{"compound": "Th2Pt3Al5", "space_group": "Cmc2_1, no. 36", "method": "linear response in r2SCAN", "λ_ep (r2SCAN)": 0.34}